Simulation summary

CsPbH3 (R3m) by HSE06 with spin-orbit coupling -> HSE06+SOC band gap indirectness (E_dir − E_g) 0.01 eV